Computed values

formula  space group  case  method  chemical isomer shift of antimony with respect to InSb [mm/s]  electric quadrupole interaction parameter eQV_zz for antimony [mm/s]  zz component of the Sb electric-field-gradient tensor in its principal axis system [×10²¹ V/m²]  Sb quadrupolar asymmetry parameter η$_{Q}$
Au$_{5}$Sb  No. 12  121Sb Mössbauer resonance  DFT (r2SCAN)  -3.94  -2.13  4.86  0.22
MnSbTe$_{4}$  No. 12  121Sb Mössbauer resonance  r2SCAN+rVV10  -3.76  1.67  -3.82  0.67
Cs$_{3}$PuSb$_{2}$Te$_{6}$  No. 12  121Sb Mössbauer resonance  r2SCAN+rVV10  -7.21  0.88  -2.01  0.17
ordered GaSb$_{0.5}$P$_{0.5}$  No. 122  121Sb Mössbauer resonance  DFT (r2SCAN)  0.87  0.55  -1.25  0.00
CoSb2O6  P-31m  121Sb Mössbauer spectrum  DFT (r2SCAN)  7.81  -2.74  6.26  0.00
LiSbF$_{4}$  No. 198  121Sb Mössbauer resonance  DFT (r2SCAN)  -6.73  15.84  -36.1  0.00
Hf$_{3}$Ni$_{3}$Sb$_{4}$  No. 220  121Sb Mössbauer resonance  DFT (r2SCAN)  1.86  4.69  -10.7  0.00
ordered La$_{2}$BiSb$_{0.5}$As$_{0.5}$  No. 10  121Sb Mössbauer resonance  r2SCAN+rVV10  1.06  0.34  -0.77  0.49
Cs3Sb  P63/mmc  121Sb Mössbauer spectrum  r2SCAN+rVV10  0.66  -1.29  2.94  0.00
KZnSb  No. 187  121Sb Mössbauer resonance  r2SCAN+rVV10  1.35  4.37  -9.98  0.00
Rb$_{2}$LiGaSb$_{2}$  No. 72  121Sb Mössbauer resonance  r2SCAN+rVV10  0.73  9.59  -21.9  0.21
Sr$_{3}$Ga$_{3}$SbSi$_{2}$O$_{14}$  No. 150  121Sb Mössbauer resonance  DFT (r2SCAN)  8.39  1.63  -3.71  0.00
CsK$_{2}$SbI$_{6}$  No. 146  121Sb Mössbauer resonance  r2SCAN+rVV10  -8.54  0.18  -0.40  0.00
ordered BaPdSb$_{0.5}$As$_{0.5}$  No. 187  121Sb Mössbauer resonance  r2SCAN+rVV10  1.31  6.55  -14.9  0.00
CuNiSbSe3  P212121  121Sb Mössbauer spectrum  DFT (r2SCAN)  -4.71  7.66  -17.5  0.52
La$_{2}$Sc$_{2}$CSb$_{2}$  No. 139  121Sb Mössbauer resonance  DFT (r2SCAN)  1.55  -1.27  2.90  0.00
Ca3Pt8Sb  R3m  121Sb Mössbauer spectrum  DFT (r2SCAN)  -2.42  -0.52  1.19  0.00
Y$_{3}$Ag$_{3}$SbS$_{8}$  No. 166  121Sb Mössbauer resonance  DFT (r2SCAN)  -3.52  1.31  -2.99  0.00
FePt$_{5}$Sb  No. 123  121Sb Mössbauer resonance  DFT (r2SCAN)  2.46  1.92  -4.38  0.00
SbPO$_{4}$  No. 11  121Sb Mössbauer resonance  r2SCAN+rVV10  -6.80  15.24  -34.8  0.01
Ba$_{6}$Sb$_{2}$N  No. 64  121Sb Mössbauer resonance  r2SCAN+rVV10  1.12  -2.70  6.17  0.63
Na2AgSbI6  R3  121Sb Mössbauer spectrum  r2SCAN+rVV10  -8.33  -0.18  0.42  0.00
Ba$_{2}$MnSbSe$_{5}$  No. 36  121Sb Mössbauer resonance  r2SCAN+rVV10  -6.79  6.15  -14.0  0.14
SbP3O9  Cc  121Sb Mössbauer spectrum  DFT (r2SCAN)  -9.01  9.36  -21.3  0.12